Simulation summary

* Hf$_{2}$N$_{4}$ScY [#74]: r2SCAN distance to the convex hull 26 meV per atom, E$_{coh}$ 7.02 eV/atom, total DOS at the Fermi energy 0.21 per eV per atom, band-structure Sommerfeld coefficient γ$_{band}$ 4.00 mJ/(mol K²), crystallographic density D$_{x}$ 9.30 g/cc, formation enthalpy with spin-orbit coupling -2.017 eV/atom
* C$_{3}$GaZr$_{4}$ [#194]: r2SCAN distance to the convex hull 0.0 meV per atom, E$_{coh}$ 7.00 eV/atom, total DOS at the Fermi energy 0.18 per eV per atom, band-structure Sommerfeld coefficient γ$_{band}$ 3.36 mJ/(mol K²), crystallographic density D$_{x}$ 6.48 g/cc
* GeLaMn$_{2}$P [#107]: r2SCAN distance to the convex hull 36 meV per atom, E$_{coh}$ 4.35 eV/atom, total DOS at the Fermi energy 0.39 per eV per atom, band-structure Sommerfeld coefficient γ$_{band}$ 4.65 mJ/(mol K²), crystallographic density D$_{x}$ 6.25 g/cc
* Nb$_{3}$RhTe$_{6}$ [#182]: r2SCAN distance to the convex hull 53 meV per atom, E$_{coh}$ 4.33 eV/atom, total DOS at the Fermi energy 0.68 per eV per atom, band-structure Sommerfeld coefficient γ$_{band}$ 16.1 mJ/(mol K²), crystallographic density D$_{x}$ 7.81 g/cc, formation enthalpy with spin-orbit coupling -0.486 eV/atom
* La$_{2}$NiPtSi$_{4}$ [#38]: r2SCAN distance to the convex hull 85 meV per atom, E$_{coh}$ 5.49 eV/atom, total DOS at the Fermi energy 0.50 per eV per atom, band-structure Sommerfeld coefficient γ$_{band}$ 9.44 mJ/(mol K²), crystallographic density D$_{x}$ 7.07 g/cc, formation enthalpy with spin-orbit coupling -0.878 eV/atom
* V2RuIr [Cmcm]: r2SCAN distance to the convex hull 0.0 meV per atom, E$_{coh}$ 6.17 eV/atom, total DOS at the Fermi energy 0.46 per eV per atom, band-structure Sommerfeld coefficient γ$_{band}$ 4.32 mJ/(mol K²), crystallographic density D$_{x}$ 12.1 g/cc, formation enthalpy with spin-orbit coupling -0.475 eV/atom
* CoSnY$_{4}$ [#15]: r2SCAN distance to the convex hull 82 meV per atom, E$_{coh}$ 4.43 eV/atom, total DOS at the Fermi energy 0.62 per eV per atom, band-structure Sommerfeld coefficient γ$_{band}$ 8.82 mJ/(mol K²), crystallographic density D$_{x}$ 5.41 g/cc, formation enthalpy with spin-orbit coupling -0.350 eV/atom
* Ca3PdAg3 [C2/m]: r2SCAN distance to the convex hull 32 meV per atom, E$_{coh}$ 3.09 eV/atom, total DOS at the Fermi energy 0.39 per eV per atom, band-structure Sommerfeld coefficient γ$_{band}$ 6.44 mJ/(mol K²), crystallographic density D$_{x}$ 5.34 g/cc
* Ca$_{4}$P [#221]: r²SCAN+rVV10 distance to the convex hull 123 meV per atom, E$_{coh}$ 3.04 eV/atom, total DOS at the Fermi energy 0.65 per eV per atom, band-structure Sommerfeld coefficient γ$_{band}$ 7.65 mJ/(mol K²), crystallographic density D$_{x}$ 1.75 g/cc
* MgO$_{6}$OsPb [#149]: r2SCAN distance to the convex hull 27 meV per atom, E$_{coh}$ 4.79 eV/atom, total DOS at the Fermi energy 0.07 per eV per atom, band-structure Sommerfeld coefficient γ$_{band}$ 1.35 mJ/(mol K²), crystallographic density D$_{x}$ 7.28 g/cc, formation enthalpy with spin-orbit coupling -1.450 eV/atom
* Ca$_{2}$Ge$_{4}$Pt$_{3}$Ru [#115]: r2SCAN distance to the convex hull 0.0 meV per atom, E$_{coh}$ 5.10 eV/atom, total DOS at the Fermi energy 0.38 per eV per atom, band-structure Sommerfeld coefficient γ$_{band}$ 9.0 mJ/(mol K²), crystallographic density D$_{x}$ 9.54 g/cc, formation enthalpy with spin-orbit coupling -0.785 eV/atom
* AuBa$_{2}$Pt$_{2}$ [#71]: r2SCAN distance to the convex hull 49 meV per atom, E$_{coh}$ 4.60 eV/atom, total DOS at the Fermi energy 0.33 per eV per atom, band-structure Sommerfeld coefficient γ$_{band}$ 3.85 mJ/(mol K²), crystallographic density D$_{x}$ 10.94 g/cc, formation enthalpy with spin-orbit coupling -0.791 eV/atom